Q: What does r2SCAN give for Cd4ZnSe5 [I-4]?
A: The unit cell volume is 548.8 Å³, the number of formula units Z is 2 and the volume per atom is 27.44 Å³.

Q: What does r2SCAN give for LiTiPt2 [I4/mmm]?
A: The unit-cell volume (Z = 2) is 113.4 Å³.